Calculations on triclinic FeGe(BO3)2 (P-1) with r2SCAN+U yield a m_e* at 19° from a of 3.6 m0, an effective mass of electrons (19° from the normal to the a–c plane) of 8.0 m0 and an electron effective mass at 21° from the normal to the ab plane of 9.1 m0.